ThPd5 in P6/mmm, #191 by r2SCAN → total magnetic moment 0.00 μB per formula unit
caesium oxide in P4_2/mnm, #136 by r2SCAN → net magnetic moment per formula unit 0.00 μB
Ba2CrAmO6 in Fm-3m, #225 by r2SCAN+U → total spin moment per formula unit 1.0 μB
Dy5Se6S in C2/m, #12 by r2SCAN+rVV10 (remark: 4f moments left out) → total magnetic moment 0.00 μB/formula unit